4H-Ag [P63/mmc]
functional: DFT-r2SCAN
total e–ph coupling constant: 0.15
percentage of the electron-phonon coupling constant λ from the three lowest branches: 25 %
superconducting Tc: 0.00 K
anisotropic Tc: 0.00 K
Sommerfeld constant γ including the electron-phonon factor (1 + λ): 0.72 mJ/(K² mol of formula units)
density of states at the Fermi level for both spins: 0.27 per eV per atom
measured: Ag (Fm-3m): electron–phonon coupling constant 0.1 (empirical, from tunnelling, Tc and specific heat), Sommerfeld coefficient 0.669 mJ/(mol K²) (low-temperature specific heat)